Simulation summary

Task: estimate the r2SCAN result for HfZrV2C3N (P2/m).
Answer: volume of the conventional unit cell 170.1 Å³ and number of atoms in the cell 16

Q: What does r2SCAN give for Cu2SrGeS4 (I-42m)?
A: The volume of the conventional unit cell is 325.9 Å³, the number of atoms in the cell is 16 and the volume per atom is 20.37 Å³.

Task: estimate the HSE06 result for Al3NiRu2 (P-3m1).
Answer: volume of the conventional unit cell 75.68 Å³ and number of formula units Z 1

Q: What does HSE06 give for Cs2CdSnTeSe3 (P21)?
A: The volume of the conventional unit cell is 581.2 Å³, the number of formula units Z is 2 and the volume per atom is 36.33 Å³.

Task: estimate the r2SCAN result for Mg3BaSiN4 (I4_1/a).
Answer: volume of the conventional unit cell (Z = 16) 1878 Å³

Task: estimate the r2SCAN result for AlYIn (P-62m).
Answer: volume of the conventional unit cell (Z = 3) 210.4 Å³

Q: What does HSE06+D3(BJ) give for ThOHBr (R-3m)?
A: The volume of the conventional unit cell (hexagonal axes) is 412.5 Å³, the number of formula units Z is 6 and the volume per atom is 17.19 Å³.

Q: What does r2SCAN+rVV10 give for FeHfNS2 (P-1)?
A: The volume of the conventional unit cell is 471.6 Å³ and the number of atoms in the cell is 30.